First-principles data

B6NP5 in #25, -1.5% (001) biaxial strain by r2SCAN -> strong optical absorption onset E_onset at 10 μm⁻¹ 3.771 eV, reflectance at 589 nm 26.31 %, n(589 nm) 3.106, imaginary refractive index (589 nm) 0.022, n(193 nm) 4.228, imaginary refractive index (193 nm) 2.672
Ga2MgTe4 in #40 by HSE06 -> strong optical absorption onset E_onset at 10 μm⁻¹ 2.433 eV, reflectance at 589 nm 28.09 %, n(589 nm) 3.239, imaginary refractive index (589 nm) 0.219, n(193 nm) 1.816, imaginary refractive index (193 nm) 2.346
LiSeAsS in Cm, +1% biaxial strain in the (100) plane, other dimensions held by r2SCAN -> strong optical absorption onset E_onset at 10 μm⁻¹ 0.852 eV, reflectance at 589 nm 37.43 %, n(589 nm) 3.082, imaginary refractive index (589 nm) 1.744, n(193 nm) 2.167, imaginary refractive index (193 nm) 1.490
boron monoselenide (BSe) in #164 by revM11 -> strong optical absorption onset E_onset at 10 μm⁻¹ 8.783 eV, reflectance at 589 nm 12.82 %, n(589 nm) 2.115, imaginary refractive index (589 nm) 0.000, n(193 nm) 2.395, imaginary refractive index (193 nm) 0.000
HgCd3Se2Te2 in #38 by sX-LDA -> strong optical absorption onset E_onset at 10 μm⁻¹ 2.151 eV, reflectance at 589 nm 26.27 %, n(589 nm) 3.032, imaginary refractive index (589 nm) 0.439, n(193 nm) 1.906, imaginary refractive index (193 nm) 1.653
magnesium germanium diphosphide (MgGeP2) in #122, +2% (001) biaxial strain by r2SCAN -> strong optical absorption onset E_onset at 10 μm⁻¹ 2.487 eV, reflectance at 589 nm 31.26 %, n(589 nm) 3.536, imaginary refractive index (589 nm) 0.010, n(193 nm) 1.712, imaginary refractive index (193 nm) 2.477
scandium orthoaluminate perovskite by HSE06 -> strong optical absorption onset E_onset at 10 μm⁻¹ 7.068 eV, reflectance at 589 nm 10.24 %, n(589 nm) 1.941, imaginary refractive index (589 nm) 0.000, n(193 nm) 2.408, imaginary refractive index (193 nm) 0.000
CuLiMgGeSTe3 in #1 by r2SCAN -> strong optical absorption onset E_onset at 10 μm⁻¹ 1.525 eV, reflectance at 589 nm 24.21 %, n(589 nm) 2.637, imaginary refractive index (589 nm) 0.831, n(193 nm) 1.881, imaginary refractive index (193 nm) 2.070
mercuric cyanamide (HgCN2) in #14, -1.5% (001) biaxial strain by DD-r2SCANH -> strong optical absorption onset E_onset at 10 μm⁻¹ 4.596 eV, reflectance at 589 nm 12.96 %, n(589 nm) 2.125, imaginary refractive index (589 nm) 0.000, n(193 nm) 1.963, imaginary refractive index (193 nm) 1.045